Calculations on trigonal Si$_{7}$C$_{5}$ (P31m, No. 157) with PBEsol yield a mean high-frequency relative permittivity of 9.319, a linear CTE α$_{avg}$ (300 K) of 2.487 ×10⁻⁶ K⁻¹, an average Grüneisen parameter at room temperature of 0.635, a molar heat capacity at constant pressure and 300 K of 183.6 J/(mol K), a third-law entropy at 298.15 K of 129.7 J/(mol K) and a n$_{avg}$ (long-wavelength limit, mean over directions) of 3.053.